DFT results

## Sr3SbBO3 (space group P63/mmc), Tb(Sr) center, site multiplicity 2, Wyckoff letter b, coordinates 0, 0, 0.25
r2SCAN with HSE06 band edges results
remark: further charges may be stable; 4f levels left out
transition level ε(0/+) measured from the VBM: 2.40 eV
transition level ε(0/+) measured down from the CBM: 0.53 eV

## C8H6Cl4 (space group P-1), fixed C8H6Br4 cell
LDA results
remark: doubtful
reciprocal of the direction-averaged inverse hole effective mass: 4.250 m₀